Calculated properties

r2SCAN+U gives the monoclinic BaMgMnF7 (10-3) surface (P2_1/c, No. 14) (terminated by half a plane of BaMgMnF7, with BaMgMnF7 and BaMgMnF7 beneath, from the bulk band edges) a surface electron affinity of 5.4 eV. r2SCAN+rVV10 gives elpasolite dicesium sodium yttrium hexachloride a mean on-site interatomic force constant (IFC) for Cs of 19 N/m, a mean on-site interatomic force constant (IFC) for Na of 46 N/m, a mean on-site interatomic force constant (IFC) for Y of 182 N/m and a mean on-site interatomic force constant (IFC) for Cl of 55 N/m. r2SCAN+U predicts that the rhombohedral YNi4In3O14 (10-14) surface (R-3m, No. 166) (non-spin-polarized) (remark: may be polar) has a surface energy σ of 1.8 J/m2. r2SCAN+U+rVV10 predicts that MnSn3Br6Cl2 (C2/m) has an absolute value of the nuclear quadrupole coupling constant of chlorine of 16.3 MHz and a Cl NQR frequency ν_NQR (highest line) of 9.13 MHz. r2SCAN+rVV10 predicts that monoclinic Cs2SnSeS2 (C2/m, No. 12) has a nearest-neighbour Sn–S distance of 2.34 Å, a nearest-neighbour Sn–Se distance of 2.46 Å and a nearest-neighbour Cs–S distance of 3.38 Å. r2SCAN+rVV10 gives monoclinic C15H12N2O (P2_1, No. 4) a convex hull distance ΔE_hull of 196 meV per atom, a cohesive energy of the solid of 5.26 eV per atom and a density of 1.41 g/cm^3. r2SCAN meta-GGA predicts that L12 trinickel aluminide has an EFG V_zz (Ni) of -1.58 ×10²¹ V/m², a (V_xx − V_yy)/V_zz at the Ni site of 0.00, an absolute value of the nuclear quadrupole coupling constant of nickel of 6.21 MHz, a Ni NQR frequency ν_NQR (highest line) of 3.10 MHz and an EFG V_zz (Al) of 0.00 ×10²¹ V/m². DFT (PBEsol) predicts that hexagonal Pt2Si3 (P6_3/mmc, No. 194) has a net spin moment of 0.0 Bohr magnetons per atom.